Calculated properties

crystal; space group; method; result
double perovskite LiLa2TaO6; -; MACE-MPA-0 (machine-learned potential); volume of the conventional unit cell (20 atoms) 266.3 Å³
chalcopyrite CdSnP2; I-42d; HSE06 hybrid DFT; "conventional cell volume 407.6 Å³; number of atoms in the cell 16"